Q: What does r2SCAN with HSE06 band edges give for the calcium self-interstitial (Ca$_\text{i}$) in Ca$_{3}$WO$_{6}$ (R-3, rhombohedral) (remark: further charges may be stable)?
A: The (+2/+1) defect level above the top of the valence band is 3.73 eV and the (+2/+1) defect level below the bottom of the conduction band is 1.14 eV.